Calculated properties

V2Mn3CoPb2 (R3m) by MACE-MPA-0 (machine-learned potential) => unit cell volume (hexagonal axes) 362.6 Å³, number of formula units Z 3
Nb14O17 (Cmmm) by r²SCAN => unit cell volume (Z = 2) 806.0 Å³
PbTiO2S (P4/mmm) by GGA-PBEsol => unit cell volume 75.56 Å³, number of atoms in the cell 5, volume per atom 15.11 Å³
Cu4P4As7N (P1) by r²SCAN => unit cell volume (16 atoms) 295.4 Å³
Ge2Si (I4/mmm) by GFN1-xTB (tight binding) => unit cell volume 126.8 Å³, number of atoms in the cell 6, volume per atom 21.14 Å³
Zn4ZrP2As2 (P4/mmm) by r2SCAN+SOC => unit cell volume 177.2 Å³, number of atoms in the cell 9
V2W5 (C2/m) by r²SCAN => unit cell volume (14 atoms) 211.3 Å³
LiEuErSe3 (C2/m) by PBE+U => unit cell volume 605.8 Å³, number of formula units Z 4, volume per atom 25.24 Å³
Cd5TeS4 (I-4) by r²SCAN => unit cell volume (20 atoms) 542.0 Å³, volume per atom 27.10 Å³
post-perovskite sodium nickel fluoride by r²SCAN => unit cell volume 219.2 Å³, number of formula units Z 4
Ca2TiSnO6 (Pmm2) by GGA-PBE => unit cell volume (10 atoms) 129.9 Å³
zinc selenide (R3m) by GGA-PBEsol => unit cell volume (hexagonal axes, Z = 12) 536.6 Å³
Li4NiCu22 (F-43m) by r²SCAN => unit cell volume (Z = 4) 1241 Å³, volume per atom 11.49 Å³
La2PdNiCu (P21/m) by r²SCAN => unit cell volume (Z = 2) 218.4 Å³
Nb2H (C2/m) by r²SCAN => unit cell volume 76.85 Å³, number of formula units Z 2
Mn5Si3-type Zr5Si3 (P63/mcm) by PET-OMATPES (a learned potential that was trained on r2SCAN), at its own relaxed structure and not DFT's => unit cell volume (16 atoms) 308.0 Å³, volume per atom 19.25 Å³
Hf7Co6Cu2Sb8 (Imm2) by r²SCAN => unit cell volume (Z = 2) 878.1 Å³
Ti3MnCo4 (Im-3m) by r²SCAN => unit cell volume 205.6 Å³, number of atoms in the cell 16
K3TiO3(NH2) (P-1) by r²SCAN => unit cell volume (Z = 2) 307.4 Å³
strontium telluride (P63/mmc) by r²SCAN => unit cell volume (4 atoms) 153.0 Å³
CaPtMnSi2 (I-4m2) by r²SCAN => unit cell volume 172.4 Å³, number of atoms in the cell 10
NiAs-type niobium monosulfide (P63/mmc) by OFR2 => unit cell volume 61.52 Å³, number of atoms in the cell 4, volume per atom 15.38 Å³
InScGe2O7 (C2) by GGA-PBEsol => unit cell volume 279.7 Å³, number of formula units Z 2
CdMgCl4 (C2/m) by PET-OMAD-S+D3(BJ) (machine-learned potential) => unit cell volume 266.3 Å³, number of formula units Z 2